- Ga3Al5O12 (Cm), temperature: 300, mass of: Ga, mass: 27.0: Boltzmann equation in PET-MAD, on a structure that the potential relaxed and DFT didn't, with Ga's mass set to 27 MLIP-BTE ⟨κl⟩ at 300 K with one element assigned a different mass 23.62 W/(m K), lattice thermal conductivity along the most conductive direction at 300 K from the Boltzmann transport equation (machine-learned potential, atomic mass of one element changed) 32.88 W/(m K), lattice thermal conductivity along the least conductive direction at 300 K (BTE, machine-learned potential, atomic mass of one element changed) 14.14 W/(m K), ratio of κph along the most conductive direction to that along the least conductive at 300 K with one element assigned a different mass (Boltzmann transport, ML force field) 2.32, average isotopically pure lattice thermal conductivity at 300 K (BTE, machine-learning potential, atomic mass of one element changed) 23.71 W/(m K), mean frequency-normalised phonon broadening at 300 K from Boltzmann transport using an ML force field with one element's atomic mass artificially changed 0.87 %
- orthorhombic MgBeTe2 (Pna2_1), temperature: 300, mass of: Be, mass: 24.3: Boltzmann equation in PET-MAD, on a structure that the potential relaxed and DFT didn't, with Be's mass set to 24.3 MLIP-BTE ⟨κl⟩ at 300 K with one element assigned a different mass 13.86 W/(m K), lattice thermal conductivity along the most conductive direction at 300 K from the Boltzmann transport equation (machine-learned potential, atomic mass of one element changed) 14.83 W/(m K), lattice thermal conductivity along the least conductive direction at 300 K (BTE, machine-learned potential, atomic mass of one element changed) 13.28 W/(m K), ratio of κph along the most conductive direction to that along the least conductive at 300 K with one element assigned a different mass (Boltzmann transport, ML force field) 1.12, average isotopically pure lattice thermal conductivity at 300 K (BTE, machine-learning potential, atomic mass of one element changed) 15.54 W/(m K), mean frequency-normalised phonon broadening at 300 K from Boltzmann transport using an ML force field with one element's atomic mass artificially changed 0.52 %